{"formula": "VW2Al", "sg": "#40", "xc": "DFT-r2SCAN", "bulk modulus B [GPa]": 237}
{"formula": "HfTiSnC", "sg": "#164", "xc": "DFT-r2SCAN", "bulk modulus B [GPa]": 142}
{"formula": "Sc3PtNi2", "sg": "#123", "xc": "DFT-r2SCAN", "bulk modulus B [GPa]": 126}
{"formula": "Na2Li2SrP2", "sg": "#166", "xc": "DFT-PBEsol", "bulk modulus B [GPa]": 37}
{"formula": "Mg2CrO2(BO3)", "sg": "#55", "xc": "r2SCAN+U", "bulk modulus B [GPa]": 175}
{"formula": "CaCN2", "sg": "#62", "xc": "DFT-r2SCAN", "bulk modulus B [GPa]": 65}
{"formula": "BaPtBi", "sg": "#198", "xc": "DFT-r2SCAN", "bulk modulus B [GPa]": 50}
{"formula": "SrSi2B2O8", "sg": "Pnma", "xc": "DFT-r2SCAN", "bulk modulus B [GPa]": 98}
{"formula": "CaLaCoCuGe2N2", "sg": "#25", "xc": "DFT-r2SCAN", "bulk modulus B [GPa]": 114}
{"formula": "AuAl5Te8", "sg": "#111", "xc": "r2SCAN+rVV10", "bulk modulus B [GPa]": 37}
{"formula": "DyFe2SiC", "sg": "#63", "xc": "DFT-r2SCAN", "bulk modulus B [GPa]": 145}
{"formula": "Ca2AgCuS4", "sg": "#12", "xc": "DFT-PBEsol", "bulk modulus B [GPa]": 56}
{"formula": "Ba2SeF2", "sg": "#139", "xc": "r2SCAN+rVV10", "bulk modulus B [GPa]": 49}
{"formula": "Cu7Zn", "sg": "Fm-3m", "xc": "DFT-r2SCAN", "bulk modulus B [GPa]": 156}
{"formula": "PdPS", "sg": "#60", "xc": "r2SCAN+rVV10", "bulk modulus B [GPa]": 71}
{"formula": "VCoGe", "sg": "#216", "xc": "DFT-r2SCAN", "bulk modulus B [GPa]": 194}
{"formula": "Sr3ZnO4", "sg": "#221", "xc": "MACE-MPA-0 (machine-learned potential)", "bulk modulus B [GPa]": 92}
{"formula": "Co5Ir", "sg": "#189", "xc": "DFT-r2SCAN", "bulk modulus B [GPa]": 245}
{"formula": "scheelite-type BaWO4", "sg": "#88", "xc": "DFT (LDA)", "bulk modulus B [GPa]": 72, "measured": "bulk modulus = 57 GPa"}
{"formula": "beta-SrNH", "xc": "DFT-r2SCAN", "bulk modulus B [GPa]": 55}
{"formula": "Sm2O2(CO3)", "sg": "#15", "xc": "DFT-r2SCAN", "bulk modulus B [GPa]": 137}
{"formula": "Ge7S6Se", "sg": "#148", "xc": "PET-MAD-S 1.6 (machine-learned potential)", "bulk modulus B [GPa]": 25}
{"formula": "HgSnAs2", "sg": "#122", "xc": "r2SCAN+rVV10", "bulk modulus B [GPa]": 58}
{"formula": "HfNbRh6", "sg": "#123", "xc": "DFT-r2SCAN", "bulk modulus B [GPa]": 257}
{"formula": "BaMgPdGa2", "sg": "#44", "xc": "DFT-r2SCAN", "bulk modulus B [GPa]": 56}
{"formula": "Sr2Ag2HfSe5", "sg": "#12", "xc": "PET-MAD-S 1.6 (machine-learned potential)", "bulk modulus B [GPa]": 57}
{"formula": "CaTiCl6", "sg": "#148", "xc": "r2SCAN+rVV10", "bulk modulus B [GPa]": 27}
{"formula": "Ca3CuSi3", "sg": "C2/m", "xc": "DFT-r2SCAN", "bulk modulus B [GPa]": 57}
{"formula": "Ta4NbC5", "sg": "I4/m", "xc": "DFT-PBEsol", "bulk modulus B [GPa]": 340}
{"formula": "La2Zn2Al4SiGe", "sg": "Amm2", "xc": "DFT-PBEsol", "bulk modulus B [GPa]": 85}
{"formula": "Ti2MoRu", "sg": "P4/mmm", "xc": "DFT-HSE06", "bulk modulus B [GPa]": 215}
{"formula": "Pd5TlSe", "sg": "#123", "xc": "DFT-r2SCAN", "bulk modulus B [GPa]": 140}